First-principles data

At the HSE06 level, GaAlBr4 (Pnna) shows a theoretical bandgap energy of 4.97 eV.

At the HSE06 level, Be2As2O7 (No. 15) shows a theoretical bandgap energy of 5.88 eV.

According to PBEsol, Rh3Pt4 (Immm) (at 4 GPa) has a theoretical bandgap energy of 0.00 eV.

According to HSE06, a (101)-oriented film of copper gallium telluride CuGa2Te4 (with a thickness of about 10 Å, orientation given in the ordered crystal's own axes) has a theoretical bandgap energy of 0.00 eV.

According to HISS, TaNbC2 (P-6) has a theoretical bandgap energy of 0.00 eV.

At the HSE06 level, CaP6N12H4 (No. 64) shows a theoretical bandgap energy of 5.67 eV.

At the PBEsol level, intermetallic CaYCu2Ga4 (No. 38) shows a theoretical bandgap energy of 0.00 eV.

At the HSE06 level, ordered Si0.5Sn0.5 (No. 8) (remark: doubtful) shows a theoretical bandgap energy of 0.29 eV.

According to HSE06, the silver magnesium aluminum telluride AgMg2AlTe4 (No. 121) has a theoretical bandgap energy of 2.68 eV.

At the HSE12 level, intermetallic WMn2Zn (No. 123) shows a theoretical bandgap energy of 0.00 eV.

According to HSE06, gadolinium pyrogermanate (Gd2Ge2O7) (No. 92) has a theoretical bandgap energy of 5.69 eV.

At the HSE06 level, the calcium magnesium bismuth nitride CaMg2BiN (No. 123) shows a theoretical bandgap energy of 0.12 eV.

At the r2SCAN level, MgZr3Pd4 (I4/mmm) shows a theoretical bandgap energy of 0.00 eV.

At the r2SCAN level, HgPbCl6 (R-3) shows a theoretical bandgap energy of 0.94 eV.

According to r2SCAN+rVV10, CsSrAsS4 (No. 11) has a theoretical bandgap energy of 2.38 eV.

At the HSE06+D3(BJ) level, CH7F5N6O2S (No. 2) (P = 2 GPa) shows a theoretical bandgap energy of 4.82 eV.

At the HSE06 level, the potassium zinc oxide K6ZnO4 (No. 186) shows a theoretical bandgap energy of 3.04 eV.

According to mBEEF, the barium silicide Ba3Si5 (No. 189) has a theoretical bandgap energy of 0.00 eV.

At the WC level, intermetallic RuCoNiAl3 (No. 99) ((110)-plane biaxial strain: +1%) shows a theoretical bandgap energy of 0.00 eV.

According to HSEsol, ordered ScZr0.5Ti0.5Au4 (No. 139) has a theoretical bandgap energy of 0.00 eV.

According to DSH, NaLiH6PtO6 (No. 143) has a theoretical bandgap energy of 6.87 eV.

At the HSE06 level, the lanthanum silver tantalum oxide LaAgTa2O7 (No. 119) shows a theoretical bandgap energy of 2.99 eV.

At the PBEsol level, intermetallic BaAgZn2 (No. 160) shows a theoretical bandgap energy of 0.00 eV.

At the HSE06 level, C24H26N4 (No. 2) shows a theoretical bandgap energy of 3.44 eV.